formula & space group & system & method & surface ionization potential [eV] \\
\hline
lanthanum aluminate (LaAlO$_3$) & C2/c & (001) surface, 11.3 Å thick film & TM & 4.80 \\
C$_2$H$_2$AgClN$_2$S$_2$(010) slab & P2$_1$2$_1$2$_1$ & outermost layer H (out of NH), subsurface Cl, S, AgC, N (out of NH) and C, from the bulk band edges & r2SCAN+rVV10 & 5.72 \\
orthorhombic strontium plumbate(001) slab & - & outermost layer 2 O, subsurface O, from the bulk band edges & HSE06 & 6.61 \\
double perovskite Sr$_2$ZnMoO$_6$(112) slab & I4/m & outermost layer 2 O, subsurface O, from the bulk band edges & HSE06 & 7.31 \\